DFT results

[r²SCAN+rVV10] Ca₃Sc₂Bi₄ [C2/m, #12]: electrons per atom (filled shells, Sc 3d) = 1.8, band centre from the Fermi level (filled shells, Sc 3d) = -2.09 eV, electrons per atom (filled shells, Bi 6s) = 1.8, band centre from the Fermi level (filled shells, Bi 6s) = -11.01 eV, electrons per atom (filled shells, Bi 6p) = 4.4, band centre from the Fermi level (filled shells, Bi 6p) = -2.47 eV
[PBEsol+U] MgNiP₂O₇ [C2, #5] (remark: signs depend on the cell's orientation): piezoelectric stress coefficient (e34) = 0.29 C/m², piezoelectric stress coefficient (e36) = 0.16 C/m²
[SevenNet-l3i5 (machine-learned potential)] Na2TlPO4 [I-42m]: bulk modulus = 48 GPa
[a dielectric-dependent hybrid+SOC] β-Ga₁.₂₅Al₀.₇₅O₃–β-Ga₂O₃ heterointerface on β-Al₀.₅Ga₁.₅O₃(010) (remark: this method failed a lab check: barrier for holes): hole barrier from the first layer into the second = 0.033 eV
[r²SCAN shifted to the HSE06 gap] SnGeSi₂ [I4̄2d, #122]: computed onset above band gap = 0.84 eV, onset of direct absorption at 10 per μm = 2.35 eV, direct absorption at 589 nm = 2.5 per μm, efficiency of an ideal solar cell 0.5 μm thick by direct absorption = 11.8 %
[r²SCAN] Ta₆S [C2/c, #15], at 300 kelvin: cubic forces at classical thermal displacements percent of harmonic = 12, four phonon percent of heat carrying phonons scattering = 3, tunnelling percent of conductivity = 2
[HSE06+D3] ZnBeTe₂ [I4̄2d, #122]: formation energy = -0.48 eV/atom
[HSE06] Cu₂GeSe₀.₇₃₃S₂.₂₆₇ [Imm2, #44], substitutionally disordered alloy: computed band gap = 0.50 eV
[PBEsol] InGa₃Sb₄ [Pmm2, #25]: lowest optical phonon at the zone centre (negative if imaginary) = 39.82 cm⁻¹, mean lattice thermal conductivity at 300 K = 12.94 W/(m K), mean lattice thermal conductivity at 300 K with a single isotope of each element = 13.06 W/(m K)
[r²SCAN] PbAm₂O₂ [I4/mmm, #139]: unscreened plasma energy of free electrons = 3.72 eV, least unscreened plasma energy over polarisations = 0.61 eV, plasmonic quality −ε1/ε2 at 633 nm = 1.2, sunlight absorbed by an opaque piece = 45 %, mean interband ε2 from 800 to 2500 nm = 24
[r²SCAN] ScAlIrO₆ [P3̄1c, #163], at 600 kelvin: lattice thermal conductivity within one 100 nm grain (a) = 4.2 W/(m K), lattice thermal conductivity within one 100 nm grain (b) = 4.2 W/(m K), lattice thermal conductivity within one 100 nm grain (c) = 3.0 W/(m K)
[r²SCAN] Nb₂Mn₂₁B₆ [Fm3̄m, #225]: magnetisation = 0.42 T, spin polarisation at Fermi level = 13 %
[HSE06] K2TlYF6 [R3]: computed band gap = 6.28 eV
[WC] ZrTa4Mo [Amm2], -1.5% biaxial strain in the (010) plane: computed band gap = 0.00 eV
[r²SCAN+rVV10] amorphous Nb-Ti-O (cation ratio Nb:Ti = 76:24) (remark: a learned potential made the glass; this method failed its lab check; its conductivities tend to be low): Allen-Feldman thermal conductivity (100 K) = 0.422 W/(m K), Allen-Feldman thermal conductivity (150 K) = 0.584 W/(m K), Allen-Feldman thermal conductivity (200 K) = 0.698 W/(m K), Allen-Feldman thermal conductivity (250 K) = 0.780 W/(m K), Allen-Feldman thermal conductivity (400 K) = 0.917 W/(m K), Allen-Feldman thermal conductivity (500 K) = 0.961 W/(m K)
[r²SCAN] La3IrPt2Sn3 [P-62m]: reflectance (450 nm) = 48 %, reflectance (550 nm) = 46 %, reflectance (633 nm) = 53 %, reflectance (650 nm) = 54 %